Computed values

r2SCAN gives Y2Ag4Zn3 (Fmmm) (remark: elastically unstable) an elastic tensor component C44 of 45.4 GPa, an elastic tensor component C55 of -24.6 GPa and an elastic tensor component C66 of 40.9 GPa.

r²SCAN+rVV10 gives Cr2MoSe4Te2 (P3m1) (remark: not the ground state; doubtful) a cell volume per atom of 21.7 Å3/atom.

r²SCAN with HSE06 band edges gives a Mg substitutional on Cu (MgCu) in keutschite (AgCu2AsS4) a (+1/0) donor level above the valence band of 1.18 eV and a (+1/0) donor level below the conduction band of 0.01 eV.

r2SCAN predicts that CuFeO (P4/nmm) has an oxygen electric field gradient (Vzz) of 2.42 ×10²¹ V/m², a (Vxx − Vyy)/Vzz at the O site of 0.00, a magnitude of e²qQ/h at the O site of 1.50 MHz and a highest O NQR frequency of 0.449 MHz.

HSE06 predicts that NiAu2F8 (C2) has a calculated smallest direct band-gap energy Eg,dir of 3.99 eV and a calculated band-gap energy (incl. SOC) of 3.72 eV.

r²SCAN50 predicts that Li2Nb2SeTe3 (P3m1) (at p = 4 GPa) has a calculated band-gap energy of 2.62 eV.

r2SCAN predicts that Pd2PtGa8 (C2/m) has an interband part of Im ε(ω) at a photon energy of 0.5 eV of 74, an interband part of Im ε(ω) at a photon energy of 0.75 eV of 66, an interband part of Im ε(ω) at a photon energy of 1 eV of 57, an interband part of Im ε(ω) at a photon energy of 1.25 eV of 52, an interband part of Im ε(ω) at a photon energy of 1.5 eV of 39 and an interband part of Im ε(ω) at a photon energy of 2 eV of 26.

HSE12s gives MgAg2HfSe4 (I-4) a bulk modulus B0 of 46 GPa.

HSE06 gives a Cl substitutional on O (ClO) in Y(SeO3)F (P21/m) (atomic position 2e: 0.08, 0.25, 0.48) a (+1/0) donor level above the valence band of 2.32 eV, a (+1/0) donor level below the conduction band of 3.18 eV, a (0/−1) acceptor level above the valence band of 3.27 eV and a (0/−1) acceptor level below the conduction band of 2.23 eV.

r²SCAN+D3(BJ) gives beta-Si3N4 (-0.75% axial strain in the [11-20] direction) a calculated lowest direct bandgap of 5.187 eV. As measured, unstrained Si3N4 (γ, spinel, Fd-3m) has a band gap of 5.05 eV (direct).

r²SCAN+rVV10 gives GaSiSe (R-3m) an energy cost of exfoliation per unit area (ΔE_exf) of 16.1 meV/Å^2, an E_exfol/atom of 34 meV/atom, an ionization potential (IP) of the isolated layer of 5.73 eV and a 1L electron affinity of 3.77 eV.

r²SCAN+rVV10 predicts that Gd2(C3H2O6)3·6H2O (R32) has a shear modulus of 17.1 GPa, a Young's modulus of elasticity of 45.2 GPa, a Poisson coefficient of 0.32, a mass per unit volume of 2.52 g cm⁻³, a B of 39.6 GPa and an elastic anisotropy index Aᵁ of 2.0.

r2SCAN predicts that FeCoPd6 (P4/mmm) (at p = 7.5 GPa) has a magnetic moment of 0.95 μ_B/atom.

r²SCAN+SOC predicts that NaGaSSe (I212121) has a cell volume per atom of 24.5 Å3/atom.

r²SCAN+rVV10 gives C16H11NO3 (P-1) an electron effective mass for density of states calculations of 2.7 m_e, an electron effective density of states (Nc) at 300 K of 1.1e+20 per cm³, a ΔE to next CB of 0.02 eV, a mh of 16 m_e, a mh* (DOS) of 9.2 m_e and a 300 K effective density of valence-band states NV of 7e+20 per cm³.

r²SCAN+rVV10 predicts that Sr3Pd4As4 (Immm) has a bulk modulus B0 of 83 GPa.

r²SCAN+rVV10 gives K2Cu(C2O4)2·4H2O (P21/c) a bulk modulus B0 of 26 GPa.

r²SCAN+rVV10 gives a stack of two AlOCl monolayers a separation energy per unit area of 0.231 J/m², a tangential stiffness of 18.7 GPa/nm and a gap between the layers' outermost nuclei of 2.81 Å.

r²SCAN+rVV10 predicts that Tl3Au2Br7 (I4/mmm) has a mean energy of the filled bromine 4p states measured from the Fermi level of -2.87 eV.

r2SCAN gives BaU2N4 (Fd-3m) an on-site magnetic moment m_U of 0.94 Bohr magnetons and an on-site magnetic moment m_N of -0.08 Bohr magnetons.

r2SCAN predicts that Sc3Fe2Zn (P4/mmm) has a mean Sc Bader volume of 11.9 Å³, a mean Fe Bader volume of 22.3 Å³ and a mean Zn Bader volume of 24.9 Å³.

r²SCAN+SOC predicts that BaCa2Ti2H14 (I4/mmm) has an undoped Seebeck coefficient at 900 K of 63 μV K⁻¹.

r²SCAN+rVV10 predicts that NaInPo2 (I4/mcm) has a distance between the nearest indium and polonium atoms of 2.92 Å and a distance between the nearest sodium and polonium atoms of 3.59 Å.

r2SCAN gives Y2MnCuC (P4/mmm) an interband part of Im ε(ω) at a photon energy of 3 eV of 10 and an interband part of Im ε(ω) at a photon energy of 5 eV of 5.5.